{"formula": "B2 ScZn", "sg": "Pm-3m", "xc": "LDA+U", "cell volume (Z = 1) [Å³]": 34.67}
{"formula": "Ag3NiSeF3", "sg": "P6_3", "xc": "r²SCAN", "volume of the conventional unit cell (16 atoms) [Å³]": 254.4, "volume per atom [Å³]": 15.90}
{"formula": "Si7Sn", "sg": "I-42m", "xc": "r2SCAN0", "unit cell volume (16 atoms) [Å³]": 341.6}
{"formula": "In3AlP4", "sg": "P-4m2", "xc": "PBEsol", "unit-cell volume [Å³]": 192.3, "number of formula units Z": 1}
{"formula": "Ta3Fe2Si", "sg": "Pm", "xc": "r²SCAN", "unit cell volume (54 atoms) [Å³]": 784.1}
{"formula": "HfZr2TiO8", "sg": "Cmmm", "xc": "PBE", "volume of the unit cell [Å³]": 297.6, "number of formula units Z": 2}
{"formula": "RuRh4Ga5", "sg": "P4/mmm", "xc": "LDA", "conventional cell volume [Å³]": 131.1, "number of formula units Z": 1}
{"formula": "Pm(SO4)F", "sg": "Pnma", "xc": "r²SCAN", "unit-cell volume (Z = 4) [Å³]": 397.9, "volume per atom [Å³]": 14.21}
{"formula": "NbIn7S2", "sg": "P-3m1", "xc": "r²SCAN", "unit cell volume (Z = 2) [Å³]": 488.4, "volume per atom [Å³]": 24.42}
{"formula": "LaSb", "sg": "I4_1md", "xc": "r²SCAN", "unit cell volume (8 atoms) [Å³]": 284.6}
{"formula": "Ta5W3", "sg": "P4/mmm", "xc": "r²SCAN", "volume of the unit cell (Z = 1) [Å³]": 137.5}
{"formula": "CdZnO2", "sg": "C2/m", "xc": "MACE-MPA-0 (machine-learned potential)", "cell volume (8 atoms) [Å³]": 94.52}
{"formula": "NaLiO", "sg": "P6_3/mmc", "xc": "MACE-MPA-0+D3(BJ) (machine-learned potential)", "volume of the unit cell (6 atoms) [Å³]": 61.01}
{"formula": "MnP-type NiSi", "sg": "Pnma", "xc": "r²SCAN", "conventional cell volume [Å³]": 95.18, "number of formula units Z": 4}
{"formula": "RhNiCu5", "sg": "Cm", "xc": "PET-OMat-S (machine-learned potential)", "unit cell volume [Å³]": 168.6, "number of formula units Z": 2}
{"formula": "TaNbCN", "sg": "P3m1", "xc": "PBEsol", "cell volume [Å³]": 42.69, "number of formula units Z": 1}